1. Chevrel-phase AgMo₆Se₈: PBEsol+DMFT electronic specific heat coefficient C_el/T 33.10 mJ/(mol K²)
2. NiPt₅ (P6̄2m, #189): PBEsol+DMFT electronic specific heat coefficient C_el/T 32.670 mJ/(mol K²)
3. SnAuPd₄ (C2/m, #12), (100) face, thickness t = 4.2 Å: PBEsol+DMFT electronic specific heat coefficient C_el/T 13.326 mJ/(mol K²)
4. MnNi3Se2S2 (Cmm2), on the lattice of CoNi3Se2S2: PBEsol+DMFT electronic specific heat coefficient C_el/T 10.656 mJ/(mol K²)
5. CuPd₇ (Fm3̄m, #225): PBEsol+DMFT electronic specific heat coefficient C_el/T 46.712 mJ/(mol K²)
6. Ti₄N₃ (Cmmm, #65), under uniaxial strain of -2.25% in the [010] direction: PBEsol+DMFT electronic specific heat coefficient C_el/T 10.248 mJ/(mol K²)
7. VSe₃ (Cmcm, #63), at 1 GPa: PBEsol+DMFT electronic specific heat coefficient C_el/T 4.440 mJ/(mol K²)
8. Hf3Fe4Al (R-3m): PBEsol+DMFT electronic specific heat coefficient C_el/T 21.112 mJ/(mol K²)
9. NiCo₂IrSi₄ (Pmmm, #47): PBEsol+DMFT electronic specific heat coefficient C_el/T 9.712 mJ/(mol K²)
10. TaPt2Ni (I4/mmm): PBEsol+DMFT electronic specific heat coefficient C_el/T 4.684 mJ/(mol K²)
11. Co₃Ta (P6₃/mmc, #194), (0001) face, thickness t = 8.2 Å: PBEsol+DMFT electronic specific heat coefficient C_el/T 31.684 mJ/(mol K²)
12. CoRu₃ (P6₃/mmc, #194), (101̄0) face, thickness t = 9.1 Å: PBEsol+DMFT electronic specific heat coefficient C_el/T 26.616 mJ/(mol K²)